{"compound": "MgZr3Ir4", "space_group": "R-3m", "method": "r²SCAN", "energy above the convex hull [meV/atom]": 66, "crystal binding energy relative to isolated atoms [eV atom⁻¹]": 6.75, "density of states at the Fermi level [per eV per atom]": 0.76, "γ_band [mJ/(mol K²)]": 14.32, "density ρ [g/cm^3]": 12.78, "E_form (SOC) [eV atom⁻¹]": -0.823}
{"compound": "Sc6V24C25", "space_group": "C2/m", "method": "a learned potential, harmonic, on a structure that the potential relaxed and DFT didn't", "upper-to-lower edge frequency ratio of the lowest phonon band gap (machine-learning potential, 1 if no gap)": 1.13, "zero-point energy from a machine-learned potential [meV/atom]": 82.7, "vibrational contribution to the entropy at T = 298 K (ML potential) [J/(mol K)]": 732}
{"compound": "HfIrPd", "space_group": "Cmcm", "method": "PBEsol+DMFT", "linear specific heat coefficient γ [mJ/(mol K²)]": 3.435}
{"compound": "MoPt", "space_group": "P4/mmm", "method": "r²SCAN", "lowest ω_opt(Γ) (< 0 if imaginary) [cm⁻¹]": 129.5, "average linear CTE at 300 K [ppm/K]": 10.08, "CTE perpendicular to c at 300 K [ppm/K]": 13.04, "c-axis coefficient of thermal expansion (CTE) at 300 K [ppm/K]": 4.172, "average Grüneisen parameter at 300 K": 3.343, "C_p at 300 K [J/(mol K)]": 50.40}
{"compound": "CdSiSb2", "space_group": "I-42d", "method": "PBEsol", "lowest ω_opt(Γ) (< 0 if imaginary) [cm⁻¹]": 35.62, "average linear CTE at 300 K [ppm/K]": 4.694, "average Grüneisen parameter at 300 K": 0.556, "C_p at 300 K [J/(mol K)]": 93.64, "S(298.15 K) [J/(mol K)]": 157.24}
{"compound": "Cu4NiAg", "space_group": "Amm2", "method": "PBEsol+DMFT", "linear specific heat coefficient γ [mJ/(mol K²)]": 6.762}
{"compound": "Cu2InO4", "space_group": "I41/a", "method": "r²SCAN", "Cv (T = 50 K) [J/(mol K)]": 18.2, "Cv (T = 100 K) [J/(mol K)]": 53.2, "Cv (T = 200 K) [J/(mol K)]": 106.4, "Cv (T = 298 K) [J/(mol K)]": 134.4, "Cv (T = 600 K) [J/(mol K)]": 162.4, "Cv (T = 1000 K) [J/(mol K)]": 170.1}
{"compound": "EuCuAs", "space_group": "P63/mmc", "method": "r²SCAN", "Cv (T = 50 K) [J/(mol K)]": 31.5, "Cv (T = 100 K) [J/(mol K)]": 56.1, "Cv (T = 200 K) [J/(mol K)]": 69.0, "Cv (T = 298 K) [J/(mol K)]": 72.0, "Cv (T = 600 K) [J/(mol K)]": 74.1, "Cv (T = 1000 K) [J/(mol K)]": 74.7}